| Crystal | Space group | Case | Theory | Remark | Result |
|---|---|---|---|---|---|
| C₃NbSiW | P3m1 | - | HISS+SOC | - | DOS near EF (about ±0.2 eV) 0.261 states/eV per atom |
| Ru₂Sc₃Zn₄ | C2/m | - | r2SCAN | - | DOS near EF (about ±0.2 eV) 0.437 states/eV per atom; G_VRH 36.31 GPa; Young's modulus (Voigt–Reuss–Hill average) 97.98 GPa; ν (Hill average) 0.349; polycrystalline P-wave velocity 4.850 km/s; transverse wave speed cT in a polycrystalline solid 2.334 km/s |
| GePb₂Si₇ | R3m | constrained to the Sn₂GeSi₇ lattice | PBEsol | - | DOS near EF (about ±0.2 eV) 0.133 states/eV per atom |
| Pt₅W | P6̄2m | pressurized to 1.5 GPa | r2SCAN | - | DOS near EF (about ±0.2 eV) 1.029 states/eV per atom |
| LaIrGe2 | Cmcm | (001) surface, 4.4 Å film | PBEsol | - | DOS near EF (about ±0.2 eV) 0.642 states/eV per atom |
| HfSe₂Te₂Zr | P3̄m1 | (0001) in-plane biaxial strain of +0.5% | optB88-vdW | - | DOS near EF (about ±0.2 eV) 0.268 states/eV per atom; E_strain 0.461 meV atom⁻¹; average in-plane normal stress (+ tensile, − compressive) 0.551 GPa |
| Se₆VW₂ | Cm | - | r2SCAN+D3(BJ) | - | DOS near EF (about ±0.2 eV) 0.430 states/eV per atom |
| Ag₇Ga₂ | P3̄m1 | +2% [0001] uniaxial strain | r2SCAN-L | - | DOS near EF (about ±0.2 eV) 0.277 states/eV per atom; σ (uniaxial, tension positive) 1.743 GPa |
| SiC | P-4m2 | - | MS2 | - | DOS near EF (about ±0.2 eV) 0.235 states/eV per atom |
| HfNi₈ | I4/mmm | - | HISS | - | DOS near EF (about ±0.2 eV) 0.262 states/eV per atom; electron spin polarization in an energy window around EF -34.78 %; largest on-site spin moment 0.717 μ_B |
| Ba₂IrNZn | P4/mmm | - | r2SCAN | - | DOS near EF (about ±0.2 eV) 0.439 states/eV per atom |
| Ca₂PdPt | Fm3̄m | - | PBEsol | - | DOS near EF (about ±0.2 eV) 0.245 states/eV per atom; ⟨vF⟩ 5.363 10⁵ m/s |
| LaGd2In | P4/mmm | - | HSE06 | not the ground state | DOS near EF (about ±0.2 eV) 0.646 states/eV per atom; electron spin polarization in an energy window around EF -2.06 %; largest on-site spin moment 7.276 μ_B |
| Fe₃Ga₂ | R3̄m | (112̄0) surface plane, film 6.1 angstroms in thickness | HSE06 | doubtful: the cells may be in different spin or electronic states, so their differences needn't come from the stated change | DOS near EF (about ±0.2 eV) 0.248 states/eV per atom; electron spin polarization in an energy window around EF 13.79 %; largest on-site spin moment 3.087 μ_B |
| TiPt3 | I4/mmm | - | WC | - | DOS near EF (about ±0.2 eV) 0.615 states/eV per atom; ⟨vF⟩ 3.392 10⁵ m/s |
| Sc₂Se₃Y | P3̄m1 | constrained to the YSc₂S₃ lattice | SCAN+rVV10 | - | DOS near EF (about ±0.2 eV) 0.448 states/eV per atom |
| S | P4₂/mnm | - | r2SCAN+D3(BJ)+SOC | - | DOS near EF (about ±0.2 eV) 0.511 states/eV per atom |
| Ru₂Si₂Zr | I4/mmm | - | PBEsol | - | DOS near EF (about ±0.2 eV) 0.434 states/eV per atom; G_VRH 84.14 GPa; Young's modulus (Voigt–Reuss–Hill average) 221.8 GPa; second-order elastic constant C11 306.4 GPa; second-order elastic constant C12 151.4 GPa; second-order elastic constant C13 150.0 GPa |
| Rh₃TiY₂ | P4/mmm | - | r2SCAN+SOC | - | DOS near EF (about ±0.2 eV) 0.598 states/eV per atom |
| MoPtZn | P4mm | - | MS1 | - | DOS near EF (about ±0.2 eV) 0.520 states/eV per atom |
| Mo2VS6 | C2/m | - | rev-vdW-DF2 | - | DOS near EF (about ±0.2 eV) 0.369 states/eV per atom; electron spin polarization in an energy window around EF 26.76 %; largest on-site spin moment 0.177 μ_B |
| RuAl8 | - | (100) film, about 13 Å thick ({110} on the underlying cubic axes) | HISS | - | DOS near EF (about ±0.2 eV) 0.298 states/eV per atom |
| Cu₂GaP₄Sn | I4̄ | - | BEEF-vdW | - | DOS near EF (about ±0.2 eV) 0.508 states/eV per atom |
| PdSe₂Zr₆ | P6̄2m | pressurized to 5 GPa | vdW-DF3-opt2 | - | DOS near EF (about ±0.2 eV) 0.577 states/eV per atom |
| SrNiCuZn | R3m | - | SCAN | - | DOS near EF (about ±0.2 eV) 0.444 states/eV per atom; ⟨vF⟩ 5.203 10⁵ m/s |
| Ni4In5 | I4/mmm | - | HSE06 | - | DOS near EF (about ±0.2 eV) 0.320 states/eV per atom |
| FeIr6Cu | P4/mmm | -1.2% uniaxial strain along [110] | rVV10 | - | DOS near EF (about ±0.2 eV) 1.407 states/eV per atom; electron spin polarization in an energy window around EF 17.50 %; largest on-site spin moment 2.444 μ_B; E_strain 2.373 meV atom⁻¹; σ (uniaxial, tension positive) -4.478 GPa |
| SrCa3Cu4 | P3m1 | -1% uniaxial strain along [1-100] | HSE06 | - | DOS near EF (about ±0.2 eV) 0.441 states/eV per atom |
| BNi₂Rh₄Ti₂ | I4/mmm | +2% strain along [110], no Poisson relaxation | PBEsol | - | DOS near EF (about ±0.2 eV) 0.662 states/eV per atom; E_strain 5.590 meV atom⁻¹; σ (uniaxial, tension positive) 6.968 GPa |
| Fe₃PbSb₂ | P6̄m2 | - | LDA | - | DOS near EF (about ±0.2 eV) 0.974 states/eV per atom; electron spin polarization in an energy window around EF -44.16 %; largest on-site spin moment 2.407 μ_B |
| La₃Mg₃Pd₂Ru | P6̄2m | - | HSE06 | - | DOS near EF (about ±0.2 eV) 0.567 states/eV per atom |
| Ir5Tl | Cmmm | on the lattice of Pt5Tl | PBEsol+SOC | - | DOS near EF (about ±0.2 eV) 1.155 states/eV per atom |